At the r2SCAN+U level, Mn3Cm2Sb3O14 (space group C2/m) shows a net magnetic moment of 8 μB per formula unit and a net magnetization of 0.34 T.